Calculated properties

| Formula | Symmetry | Theory | V_zz(Na) [×10²¹ V/m²] | η_Q(Na) | Magnitude of the Na quadrupole coupling constant [MHz] | Highest ν_NQR(Na) [MHz] | V_zz(P) [×10²¹ V/m²] | η_Q(P) |
|---|---|---|---|---|---|---|---|---|
| NaNb2O4(PO4) | P2_12_12_1, #19 | r2SCAN meta-GGA | 0.86 | 0.55 | 2.17 | 1.14 | 1.51 | 0.31 |